Within HSE06, RbPaNb2O8 (P-3m1) is found to have a computed band gap of 5.25 eV. Ca3Ga11 (Immm) was studied in r2SCAN, where its wavelength of the dip in reflectivity equals 740 nm and its R at the reflectance dip equals 62 %. strontium zirconium oxide (SrZrO3) (P4/mbm) was studied in r2SCAN, where its E_hull equals 17 meV per atom, its cohesion energy equals 6.78 eV per atom and its ρ equals 5.40 g cm⁻³. As measured, SrZrO3 (Pnma) has a density of 5.48 g/cm³. La5YN6 (C2/m) was studied in r²SCAN+SOC (remark: The undoped crystal's own electrons and holes change the coefficient by 10 μV/K or more up to 10¹⁸ per cm³ at 300 K, up to 10²⁰ at 600 K and up to 10²⁰ at 900 K, and the second set's often at heavier doping and lower temperature too. Those values, of which some even have their sign reversed, hang on the gap, and on giving electrons and holes the same relaxation time. r2SCAN usually makes a gap too narrow. HSE06 gives these bands a gap of 0.74 eV), where its largest principal value of the undoped σ/τ tensor at 300 K equals 0.034 ×10¹⁸ per Ω m s, its largest principal value of the undoped σ/τ tensor at 600 K equals 1.1 ×10¹⁸ per Ω m s, its largest principal value of the undoped σ/τ tensor at 900 K equals 4.8 ×10¹⁸ per Ω m s, its intrinsic conductivity per relaxation time σ/τ at 300 K along the second most conductive axis equals 0.029 ×10¹⁸ per Ω m s, its intrinsic conductivity per relaxation time σ/τ at 600 K along the second most conductive axis equals 0.97 ×10¹⁸ per Ω m s and its intrinsic conductivity per relaxation time σ/τ at 900 K along the second most conductive axis equals 4.2 ×10¹⁸ per Ω m s. Within r2SCAN, NaNbN2 (C2/c) is found to have a volume per atom of 12.1 Å^3/atom. Hf4CTe5 (C2/m) was studied in HSE06, where its computed band gap equals 0.00 eV. V4C3N (Pm-3m) was studied in r2SCAN, where its computed band gap equals 0.00 eV. Within r2SCAN, La3NbO4Se2F2 (Pnma) is found to have a volume per atom of 17.2 Å^3/atom. Within r²SCAN+SOC, the (001) facet of LaSc2Ga4 (Immm) (8.8 Å film) (remark: doubtful: it includes the strain energy of another functional's geometry) is found to have a specific surface energy of 0.98 J m⁻². Within r²SCAN+rVV10 shifted to the HSE06 gap, Na4Ac3PuS8 (R-3m) is found to have a n(0) of 2.08, an ε∞ of 4.35, a n(589 nm) of 2.15, a zero-frequency electronic birefringence Δn(0) of 0.112, a double refraction for 589 nm light of 0.131 and a lowest photon energy with direct absorption coefficient α_dir ≥ 1 μm⁻¹ of 3.05 eV. cubic ZnTe(110) grown on monoclinic TiS3(001) was studied in r²SCAN+rVV10, where its ideal work of separation (W_sep) equals 0.23 J m⁻², its smallest cross-interface atomic separation equals 3.70 Å and its interface dipole (ID) equals -0.06 eV. Within r2SCAN, SRO (SrRuO3) (C2/m) (at 300 K) is found to have a median heat-carrier speed in the most thermally conductive direction of 2.7 km/s and a median phonon lifetime (heat-carrying modes, κ_max direction) of 5.6 ps. Sc5Hf3 (Pmm2) was studied in r2SCAN, where its formation energy per atom equals 0.02 eV per atom. CoZn (P21/m) was studied in r2SCAN, where its energy relative to the most stable decomposition products equals 67 meV per atom and its DOS at the Fermi level equals 0.49 per eV per atom. cubic perovskite barium tin oxide was studied in r²SCAN+SOC, where its undoped electrical conductivity over relaxation time at 900 K equals 0.00090 ×10¹⁸ per Ω m s. ZnMn3O(PO4)3 (P2_1/m) was studied in r²SCAN+U, where its hole effective mass along b equals 1.3 m₀, its hole effective mass at 2° from the a* axis equals 4.4 m₀ and its hole effective mass at 2° from the c axis equals 20 m₀.